First-principles data

According to r2SCAN+DMFT at 600 K with a fixed double counting, orthorhombic CoRu₃ in Cmmm has a sensitivity of the electrical resistivity to a factor-of-ten decrease in the assumed scattering rate of 85 %. According to r2SCAN+DMFT at 600 K with a fixed double counting, orthorhombic Fe₂Ga in Pnma has a sensitivity of the electrical resistivity to a factor-of-ten decrease in the assumed scattering rate of 4 %, a DMFT power factor in the paramagnetic state at 600 K of 0.1 μW/(cm K²) and an electronic contribution to the thermal conductivity of the paramagnetic phase at 600 K (DMFT) of 10.9 W m-1 K-1.